Crystal, Space group, System, Method, (0/+1) charge transition level above the VBM [eV], (0/+1) charge transition level below the CBM [eV], (−1/0) charge transition level above the VBM [eV], (−1/0) charge transition level below the CBM [eV]
SnIn2O5, #63, vacancy on the Sn sublattice (V_{Sn}), r2SCAN with HSE06 band edges, 1.11, 1.81, 1.50, 1.43